Crystal  Case  Functional  Remark  Standard deviation over sites of the transition level above valence band (+2/+1) [eV]
a-O0.6Al0.4  Mn_Al defect  hybrid DFT (HSE06)  this method failed its lab check; a learned potential made the glass; often metastable; the carrier often lies away from the defect  0.33